Computed values

C₄H₄N₈ (#14), under 4 GPa by r2SCAN+D3(BJ) (remark: doubtful) → hole effective mass (harmonic mean over directions) 2.223 m0
Pt₃La₃Ge (#12) by r²SCAN → average Bader charge of La 1.51 e, average Bader charge of Pt -1.45 e, average Bader charge of Ge -0.19 e
Mg2Cd3S3Se2 (R3m), -3% biaxial strain in the (0001) plane by GGA-PBEsol (remark: without LO-TO splitting) → highest Γ-point phonon frequency 368 cm⁻¹
Ga₂CuSrSi (#44) by r²SCAN → average Bader charge of Sr 1.34 e, average Bader charge of Cu -0.26 e, average Bader charge of Ga -0.20 e, average Bader charge of Si -0.68 e
SiS₂ (#14), In substitutional on Si, 1 in every 12 substituted by r2SCAN+D4 (remark: doubtful: it includes the strain energy of another functional's geometry) → energy of substitution 2.01 eV
CrRuIr2 (P4/mmm) by SCAN (remark: doubtful) → calculated bandgap 0.00 eV
Sn₂CdMgCs₄ (#12) by r²SCAN → θD^el 103.2 K
Ga₂AgPd₂ (#164) by HSE06 → D(E) averaged from about 0.2 eV below to about 0.2 eV above EF 0.275 states/eV per atom
Ga on a Ge(001) substrate by r2SCAN with HSE06 band edges → n-type Schottky barrier 0.707 eV, p-type Schottky barrier -0.0541 eV
RhCuS₂ (#166) by r²SCAN → rate of change of the band gap with pressure -5.3 meV/GPa, calculated dE_g/d ln V 0.55 eV, calculated volume deformation potential of the minimum direct band gap 0.50 eV, K 102 GPa
C15 Os₂La (#227) by GGA-PBEsol → D(E) averaged from about 0.2 eV below to about 0.2 eV above EF 1.286 states/eV per atom, C11 191.2 GPa, C12 203.5 GPa, C44 11.06 GPa
K5InO4 (Pmmn) by r²SCAN → electron effective mass 0.45 m0